DFT results

Task: estimate the LDA result for LiCdN [R3m].
Answer: unit cell volume (hexagonal axes, 18 atoms) 240.1 Å³ and volume per atom 13.34 Å³

Q: What does r2SCAN+rVV10 give for potassium chlorosulfate (KSO3Cl) [P21/m]?
A: The unit cell volume (12 atoms) is 222.2 Å³ and the volume per atom is 18.52 Å³.

Q: What does HSE06+D3 give for I2OSZr [P-1]?
A: The unit cell volume (10 atoms) is 292.2 Å³ and the volume per atom is 29.22 Å³.

Task: estimate the r2SCAN result for Cd2HfO4 [C2/m].
Answer: unit cell volume (14 atoms) 189.6 Å³ and volume per atom 13.54 Å³

Q: What does PET-OMat-S (machine-learned potential) give for Hg2Te3Zn [Imm2]?
A: The unit cell volume is 411.5 Å³ and the number of atoms in the cell is 12.

Task: estimate the optB86b-vdW result for I2TeZr2 [R-3m].
Answer: unit cell volume (hexagonal axes) 417.8 Å³ and number of atoms in the cell 15

Task: estimate the r2SCAN result for zirconium monotelluride (ZrTe) [P63mc].
Answer: unit cell volume (4 atoms) 115.1 Å³ and volume per atom 28.78 Å³

Task: estimate the PET-OMAD-S (machine-learned potential) result for In2GaP3 [P3m1].
Answer: unit cell volume (6 atoms) 141.9 Å³

Task: estimate the MACE-MPA-0 (machine-learned potential) result for CuAl2-type NiTa2.
Answer: unit cell volume 188.9 Å³ and number of formula units Z 4

Task: estimate the HSE12s+SOC result for BaCuSi [P63/mmc].
Answer: unit cell volume 154.6 Å³ and number of formula units Z 2

Q: What does r2SCAN give for In5PdSc [P4/mmm]?
A: The unit cell volume (Z = 1) is 156.1 Å³.

Q: What does r2SCAN+D3(BJ) give for S5Se3Sn2TaTi [Pm]?
A: The unit cell volume (Z = 1) is 275.4 Å³ and the volume per atom is 22.95 Å³.